PtCoO2(0001) (R-3m) with a Zr(0001) (P6_3/mmc) overlayer by r2SCAN+rVV10 → work of separation 7.14 J/m², shortest distance across 2.50 Å, contact potential -0.886 eV
MgInAlF6 (space group P312), (11-20) surface, ending in F over F and F by DFT (r2SCAN) → outer atoms move out from slab middle (F) 0.05 Å
TlSe-type TlInTe2, temperature: 300 by r2SCAN+rVV10 → lattice thermal conductivity along c at 300 K by the Boltzmann equation in r2SCAN 1.00 W/(m K) [experiment: thermal conductivity 0.5 W/(m K) (TlSe type)]
Na2InPS4 (space group I-42m) by SG4 → lowest optical phonon at the zone centre (negative if imaginary) 13.91 cm⁻¹, mean electronic relative permittivity 5.650, long-wavelength refractive index (mean over directions) 2.377, birefringence (extraordinary less ordinary index) 0.228
Ti2PtN (space group R-3m) by DFT (r2SCAN) → volume 12.7 Å³/atom
Sc2Pd5Bi3 (space group Pc) by r2SCAN+rVV10 → formation energy -0.62 eV/atom
Mg3Zn4 (space group P6_3/m) by DFT (r2SCAN) → formation energy -0.04 eV/atom
Er3Cu3Sb4 (space group I-43d) by DFT (r2SCAN) → mean Bader basin volume (Er) 16.3 Å³, mean Bader basin volume (Cu) 15.8 Å³, mean Bader basin volume (Sb) 29.3 Å³
MnIn2F4 (space group I4/mmm) by r2SCAN+U → distance to the next valence band of its spin 0.27 eV
UAs2 (space group P4/nmm) by DFT (r2SCAN) → states at the Fermi level 0.46 per eV per atom
Rh3In (space group Pm-3m), on the lattice of Pt3In by vdW-DF → lowest optical phonon at the zone centre (negative if imaginary) 81.31 cm⁻¹
BaNiTiS3 (space group Cmcm) by DFT (r2SCAN) → mean field temperature 58 K, Curie Weiss temperature 8.5 K, magnon bandwidth 218 meV
ScHOSe (space group P21/m) by DFT-PBEsol (remark: without LO-TO splitting) → highest zone-center phonon 3400 cm-1
Y6TcI10 (space group P-1) by r2SCAN+rVV10 → largest spin moment within a sphere 0.24 μB
Na2W4O13 (space group P-1) by DFT (r2SCAN) → field gradient Vzz (Na) 0.61 ×10²¹ V/m², field gradient's asymmetry (Na) 0.85, quadrupole coupling size (Na) 1.53 MHz, highest NQR line (Na) 0.854 MHz
Al3.5Ru0.5C3 (space group R-3m), random alloy by DFT (r2SCAN) → mixing energy 116.5 meV/atom, interaction parameter 1.865 eV per shared site, net spin moment 0.03 μB/atom, density 3.71 g/cm³, volume above Vegard's law 0.8 %